Simulation summary

Within r²SCAN+SOC, GaInZr₄ [C2/m] is found to have a cell volume V (12 atoms) of 257.2 Å³ and a volume per atom of 21.43 Å³.